- LaGdHf₂O₇ (Imma), neutral missing La atom (v_La), La-rich chemical potentials: r2SCAN formation energy 12.73 eV